DFT results

Crystal, Symmetry, Case, Theory, Remark, Result
C9H15N3O, P-1, -, r²SCAN+rVV10, -, electron effective mass at 7° from the normal to the ac plane 2.2 m_0; electron effective mass along a direction 4° from [100] 3.5 m_0; electron m* at 2° relative to the a–b plane normal 40 m_0
K0.5Na0.5TaO3/Ba0.5Sr0.5GeO3 grown on CaSnO3(001), -, -, a dielectric-dependent hybrid + SOC, -, valence band offset E_v(K0.5Na0.5TaO3) − E_v(Ba0.5Sr0.5GeO3) -0.682 eV; calculated energy gap of K0.5Na0.5TaO3 3.92 eV; calculated energy gap of Ba0.5Sr0.5GeO3 0.999 eV
HfVF6, #12, -, r²SCAN+U, -, Hf–F nearest-neighbor distance 2.00 Å; V–F nearest-neighbor distance 2.07 Å
Mg3CrN3, P63/mmc, -, r²SCAN shifted to the HSE06 gap, -, calculated absorption onset energy minus bandgap 0.02 eV; direct absorption onset at α = 10 μm⁻¹ 1.64 eV; η_max of an ideal 0.5 μm thick solar cell (direct transitions only) 29.7 %
Rb2GeB4O9 (100), #4, "outermost layer O (out of BO), subsurface B, O, O, BO, O, 2 O, BO, B (out of BO) and Rb3Ge2O2", r²SCAN, -, position of filled surface states above the valence band edge 1.58 eV; scalar surface stress ½ Tr f (positive if tensile) -0.2 N/m
CoNi2Zn, #139, "double counting: fixed, kelvin: 600", PBEsol+DMFT at 600 K with a fixed double counting, -, "magnetic-ion character at the poorer band edge in DMFT, set to 0 if gapless or if a wide band determines the gap 0.00 %; site-averaged persistent magnetic moment μ_Co in DMFT 1.20 μB"
Y4SnTe4, #12, -, r²SCAN+rVV10, -, formation enthalpy -1.52 eV atom⁻¹
Na2NiRh2S6, #12, -, r²SCAN, -, absolute value of eQV_zz/h at the nickel nucleus 7.65 MHz; highest zero-field quadrupole resonance frequency of the Ni nuclei 4.36 MHz; main component V_zz of the EFG tensor at Rh 3.65 ×10²¹ V/m²; electric field gradient asymmetry η at the rhodium nucleus 0.33
HfZrPtSe6, #156, -, rVV10, -, mean atomic volume 24.7 Å^3/atom
Pt2Si/GaN(0001) interface, -, -, r²SCAN, -, energy per unit interface area 1.04 J m-2
Sc2ZnSnO6, #146, uniaxial [0001] strain of -1%, r²SCAN, -, ε(0) 16.5
NiP2TeO8, #11, -, r²SCAN+U, has imaginary modes; without LO-TO splitting, ω_max(Γ) 1261 cm⁻¹